DFT results

At the HSE06 level, a pair made of Zr on the Hf site and C on the O site in monoclinic HfO2 in P2_1/c shows a metastable donor level (0/+1) above Ev of 3.10 eV, a metastable donor ionization energy (0/+1) of 2.58 eV, a metastable acceptor ionization energy (-1/0) of 2.88 eV, a metastable acceptor level (-1/0) below Ec of 2.81 eV, a metastable double acceptor level (-2/-1) above Ev of 2.92 eV and a metastable double acceptor level (-2/-1) below Ec of 2.77 eV.